Calculated properties

Task: estimate the N12 result for ordered MgSe0.5Te0.5 in No. 123.
Answer: average volume per atom 22.8 Å³/atom

Q: What does r2SCAN+rVV10 give for AsBaMgPSr in No. 36?
A: The electron effective mass along a is 0.29 m0, the effective mass of electrons along the crystallographic b axis is 0.92 m0 and the m_e* along c is 1.1 m0.

Task: estimate the N12 result for Cu2GeTeSe2 in Cmc21.
Answer: average volume per atom 23.0 Å³/atom

Q: What does r2SCAN+rVV10 shifted to the HSE06 gap give for C12H10CuN2O6 in No. 9?
A: The refractive index n (λ → ∞) is 1.82, the clamped-ion dielectric permittivity ε(∞) is 3.33, the 589 nm refractive index is 1.89, the optical anisotropy Δn in the long-wavelength limit is 0.332, the birefringence Δn at 589 nm is 0.387 and the absorption threshold for vertical transitions at α = 1 μm⁻¹ is 3.35 eV.

Q: What does r2SCAN+rVV10 give for F12PdSb2 in No. 2?
A: The n(F 2p) per atom summed over filled states is 5.6 and the occupied F 2p band centre relative to the VBM is -4.27 eV.

Q: What does r²SCAN give for Cd4MgSe5TeZn in No. 8 (ε_biax = -1% in the (001) plane) (remark: without LO-TO splitting)?
A: The ω_max(Γ) is 300 cm⁻¹.

Task: estimate the DFT-LDA result for a neutral palladium vacancy defect in Sc-Ti-Pd compound ScTiPd2 in No. 123 (calculated in a cell of 32 atoms).
Answer: mean density of states in a window of roughly ±0.4 eV centred on E_F 1.196 states/eV per atom

Q: What does r²SCAN give for Ba4La2RuSbO12 in C2/m (at 300 K)?
A: The phonon frequency at 50% of cumulative κ_lat (grain size 100 nm) is 82 cm⁻¹ and the phonon frequency at 90% of cumulative κ_lat (grain size 100 nm) is 273 cm⁻¹.

Q: What does r2SCAN shifted to the HSE06 gap give for calcium bismuth oxide (CaBiO3) in No. 12?
A: The theoretical optical absorption onset relative to E_g is 0.70 eV, the absorption threshold for vertical transitions at α = 10 μm⁻¹ is 2.18 eV and the ideal solar cell efficiency for a 0.5 μm thick absorber with direct absorption only is 12.9 %.

Task: estimate the r²SCAN result for the Au-Zn-Ga compound Au4Zn2Ga in No. 63.
Answer: worst-axis ρ_0λ 15.1 ×10⁻¹⁶ Ω m²

Q: What does r²SCAN give for tantalum titanium indium boride (TaTi2InB) in No. 123?
A: The formation energy is -0.34 eV atom⁻¹.

Q: What does r²SCAN give for titanium tin oxide (TiSn3O8) in No. 71 (temp. 600 K)?
A: The cubic anharmonic force as a percentage of the harmonic force at classical thermal displacements is 20, the Γ_4ph as a percentage of Γ_total for heat-carrying phonons is 8 and the coherences' conductivity κ_C as a percentage of total lattice thermal conductivity is 7.

Q: What does GGA-PBEsol give for AsCuSe in No. 31?
A: The 300 K nanowire resistivity for a square cross section 8 nm on a side is 42.9 micro-ohm cm.

Task: estimate the r²SCAN result for the La-Au-Al compound La6AuAl2 in No. 189.
Answer: magnetization 0.019 T and spin polarization of the density of states at the Fermi level 3 %

Task: estimate the r²SCAN result for Cr2Ru5Ir in Amm2.
Answer: elastic stiffness C11 480 GPa, elastic stiffness C12 134 GPa, elastic stiffness C13 125 GPa, elastic stiffness C22 502 GPa, elastic stiffness C23 164 GPa and elastic stiffness C33 496 GPa

Task: estimate the r2SCAN+U result for cesium manganese chromium fluoride (Cs2Mn3CrF12) in No. 166.
Answer: average volume per atom 16.4 Å³/atom